First-principles data

| Crystal | Symmetry | System | measured | Functional | Remark | Result |
|---|---|---|---|---|---|---|
| Zr3IrPt2Al3 | P-62m | - | - | r²SCAN | - | imaginary part of the dielectric constant due to interband transitions at 3 eV 12; imaginary part of the dielectric constant due to interband transitions at 5 eV 9.6 |
| Ta12WO33 | C2 | - | - | r²SCAN | - | average atomic basin volume of tantalum from Bader analysis 9.4 Å³; average atomic basin volume of tungsten from Bader analysis 10.7 Å³; average atomic basin volume of oxygen from Bader analysis 15.1 Å³ |
| Mn4Ni15Pd | P4/mmm | - | - | r2SCAN + SOC | - | spin-only magnetisation 1.28 T |
| Ta2Nb5W5 | C2/m | - | - | r²SCAN | - | energy width of the hyperbolic regime 0.00 eV; CIELAB chroma 2; CIELAB L* 79.4; CIE a* 1; CIE 1976 colour parameter b* 2; lowest plasma energy ħω_p over all polarisations 5.73 eV |
| Ni2BiAs | Pbcm | - | - | r²SCAN | - | imaginary part of the dielectric constant due to interband transitions at 0.5 eV 122; imaginary part of the dielectric constant due to interband transitions at 0.75 eV 60; imaginary part of the dielectric constant due to interband transitions at 1 eV 44; imaginary part of the dielectric constant due to interband transitions at 1.25 eV 31; imaginary part of the dielectric constant due to interband transitions at 1.5 eV 22; imaginary part of the dielectric constant due to interband transitions at 2 eV 15 |
| scheelite-type ScVO4 | I41/a | Si on V's site | - | r2SCAN with HSE06 band edges | - | unpaired electron number in the q = +1 state 0.00; unpaired electron number in the q = 0 state 1; unpaired electron number in the q = -1 state 0.00 |
| LiCeO2 | P21/c | - | - | r2SCAN+U | - | root-mean-square displacement of Li along one axis at 0 K 0.085 Å; root-mean-square displacement of Ce along one axis at 0 K 0.032 Å; root-mean-square displacement of O along one axis at 0 K 0.059 Å |
| BaMnS2 | Pnma | - | - | r²SCAN | - | shear modulus 23 GPa; Young's modulus E 59 GPa |
| Zn2MnPN4 | Amm2 | - | - | LDA | doubtful: it includes the strain energy of another functional's geometry | E_form -0.54 eV atom⁻¹ |
| Cd4BeSe5 | I-4 | interstitial H | - | DD-RSH-CAM | - | (-1/+1) charge transition level above the VBM 2.02 eV; (-1/+1) charge transition level below the CBM 0.42 eV |
| InSbGeTe4 | R3m | - | - | rVV10 | without LO-TO splitting | highest optical phonon frequency at Γ 157 1/cm |
| LaZn3Si | I4mm | on the lattice of LaZn3Al | - | r²SCAN | - | phonon-limited basal-plane resistivity at room temperature 22.72 uOhm cm; phonon contribution to the c-axis resistivity at room temperature 29.57 uOhm cm; electron-phonon coupling constant λ 0.427; electron mean free path at room temperature 7.884 nm |
| V5O4(BO3)2 | P21212 | - | - | r2SCAN+U | - | formation energy relative to the convex hull 39 meV per atom; D_calc 4.19 g/cc |
| SrGeF | R-3m | sheared by +2.25% between the [1-100] and [11-20] axes | - | PBEsol+D3 | - | electron effective mass m* 0.08 m₀ |
| MgIr3Ga2 | P4/mmm | - | - | r²SCAN | - | main component V_zz of the EFG tensor at Mg 0.50 ×10²¹ V/m²; η_Q(Mg) 0.00; magnitude of the Mg quadrupole coupling constant 2.40 MHz; maximum magnesium nuclear quadrupole resonance (NQR) frequency 0.721 MHz; main component V_zz of the EFG tensor at Ga -0.55 ×10²¹ V/m²; η_Q(Ga) 0.00 |
| Fe5SiO8 | R3m | - | - | r2SCAN+U | - | maximum on-site magnetic moment 3.87 Bohr magnetons; magnetization 0.96 T; energy of the lowest non-ferromagnetic order relative to the ferromagnetic state -129 meV per magnetic atom |
| gallium antimonide–Ga0.5625In0.4375Sb heterointerface grown on GaSb(001) | - | - | - | HSE06 + SOC | - | E_c(Ga0.5625In0.4375Sb) - E_c(GaSb) -0.123 eV; E_v(GaSb) - E_v(Ga0.5625In0.4375Sb) -0.140 eV; theoretical bandgap of GaSb 0.589 eV; theoretical bandgap of Ga0.5625In0.4375Sb 0.326 eV |
| CdGaPS | R3m | C_P defect, at the chemical potential limit most favorable to the defect | - | r2SCAN with HSE06 band edges | - | formation energy (E_F = E_g/2) 2.10 eV |
| AgPd3S4 | P42/m | - | - | r²SCAN | - | CIE 1976 lightness 70; CIELAB red-green coordinate a* 2; b* -1; CIE 1976 a,b chroma 2 |
| GeVO2 | C2/m | - | - | r2SCAN+U | - | Fermi-level DOS projected onto Ge 4s orbitals (per eV per Ge atom) 0.089; Fermi-level DOS projected onto Ge 4p orbitals (per eV per Ge atom) 0.21; Fermi-level DOS projected onto V 3d orbitals (per eV per V atom) 0.12; Fermi-level DOS projected onto O 2p orbitals (per eV per O atom) 0.041 |
| K2CaMnCl6 | R-3 | - | - | r2SCAN+U+rVV10 | - | NN Mn–Cl separation 2.53 Å; NN Ca–Cl separation 2.69 Å; NN K–Cl separation 3.11 Å |
| AlSb | F-43m | +2.25% shear strain between [110] and [001] | unstrained AlSb (zincblende, F-43m): smallest direct gap = 2.32 eV (77 K, optical) | GW (G0W0 from r2SCAN) | - | theoretical min. direct gap 2.419 eV |
| C2H7N7O3 | Fdd2 | - | - | r2SCAN+rVV10 shifted to the HSE06 gap | - | refractive index in the long-wavelength limit 1.61; high-frequency dielectric constant ε_∞ 2.60; n at 589 nm 1.64; long-wavelength birefringence 0.143; refractive-index anisotropy at 589 nm 0.153; reciprocal dispersive power 39 |
| Ag2Ga2TeSe3 | C2 | holes | - | r2SCAN + SOC | The undoped crystal's own electrons and holes change the coefficient by 10 μV/K or more up to 10¹⁸ per cm³ at 900 K, and the second set's often at heavier doping and lower temperature too. Those values hang on the gap, and on giving electrons and holes the same relaxation time. r2SCAN usually makes a gap too narrow. HSE06 gives these bands a gap of 1.29 eV | 900 K Seebeck coefficient when doped to 1e+18 carriers per cubic centimeter 446 μV K⁻¹; 900 K Seebeck coefficient when doped to 1e+19 carriers per cubic centimeter 468 μV K⁻¹; 900 K Seebeck coefficient when doped to 1e+20 carriers per cubic centimeter 284 μV K⁻¹; 900 K Seebeck coefficient when doped to 1e+21 carriers per cubic centimeter 132 μV K⁻¹ |
| La3AgGeS7 | P63 | at T = 600 K | - | r²SCAN | - | cubic anharmonic force as a percentage of the harmonic force at classical thermal displacements 25; % of heat-carrying phonon scattering from 4ph processes 13; wave-like tunneling share of κ_L in percent 21 |
| Co3PdSb8 | P2/m | - | - | r²SCAN | - | D(E_F) with spin-orbit interaction 0.26 per eV per atom |
| ordered AlSb0.8P0.2 | R3m | - | - | r2SCAN+rVV10 | - | theoretical bandgap 0.69 eV |
| Ba2ScGaS5 | Cmc21 | at T = 600 K | - | r2SCAN+rVV10 | - | median v_g (heat carriers, lowest-κ direction) 1.7 km s⁻¹; median phonon scattering time for heat-carrying modes in the direction of poorest heat conduction 11 ps |
| c-BN(110)/cubic gallium antimonide (110) | - | - | - | r2SCAN+rVV10 | - | interface separation energy 0.30 J/m^2; shortest interatomic distance across the interface 3.12 Å; interfacial dipole 0.41 eV |
| CaY2Mg2 | Cmcm | - | - | r²SCAN | - | NN Y–Mg separation 3.30 Å; NN Ca–Mg separation 3.38 Å |
| Ba2MnZrSe5 | Cmc21 | - | - | r2SCAN+rVV10 | - | largest spin magnetic moment in an atom-centered sphere 4.13 Bohr magnetons; energy difference E_non-AM − E_AM between the most stable non-altermagnetic and altermagnetic orders -34 meV per magnetic atom |
| Cu2RhSiSe4 | I-42m | - | - | HSE | - | theoretical E_g (direct) 1.01 eV; D_calc 5.53 g/cc; decomposition energy ΔE_d (compound minus competing phases) 174 meV per atom |